DFT-r2SCAN run on Mn2NiCuSb2 (R3m) finished: optical dielectric constant (real part, 633 nm) = 10, optical dielectric constant (imaginary part, 633 nm) = 10
r²SCAN+rVV10 run on CH5S (Cc) finished: optical dielectric constant (real part, 633 nm) = -0.48, optical dielectric constant (imaginary part, 633 nm) = 0.15
DFT-r2SCAN run on BaRhZn2Ga (P4/mmm) finished: optical dielectric constant (real part, 633 nm) = 12, optical dielectric constant (imaginary part, 633 nm) = 13
DFT-r2SCAN run on Y2NiGa3 (Cm) finished: optical dielectric constant (real part, 633 nm) = 1.5, optical dielectric constant (imaginary part, 633 nm) = 18
DFT-r2SCAN run on SrCaCu3 (Cmcm) finished: optical dielectric constant (real part, 633 nm) = -6.4, optical dielectric constant (imaginary part, 633 nm) = 10
DFT-r2SCAN run on TaNbW2 (F-43m) finished: optical dielectric constant (real part, 633 nm) = -2.1, optical dielectric constant (imaginary part, 633 nm) = 22
DFT-r2SCAN run on TaNb6Ge (R-3m) finished: optical dielectric constant (real part, 633 nm) = -8.7, optical dielectric constant (imaginary part, 633 nm) = 24
DFT-r2SCAN run on Sc2Ni2Si3 (Cmcm) finished: optical dielectric constant (real part, 633 nm) = 5.1, optical dielectric constant (imaginary part, 633 nm) = 23
DFT-r2SCAN run on Y5AuGa4 (P4/mmm) finished: optical dielectric constant (real part, 633 nm) = -3.6, optical dielectric constant (imaginary part, 633 nm) = 26
DFT-r2SCAN run on CaPt4B (P6/mmm) finished: optical dielectric constant (real part, 633 nm) = -4.5, optical dielectric constant (imaginary part, 633 nm) = 20
DFT-r2SCAN run on YFeBN (P4/nmm) finished: optical dielectric constant (real part, 633 nm) = 3.9, optical dielectric constant (imaginary part, 633 nm) = 11
DFT-r2SCAN run on La2Pd6P (R-3m) finished: optical dielectric constant (real part, 633 nm) = 5.0, optical dielectric constant (imaginary part, 633 nm) = 15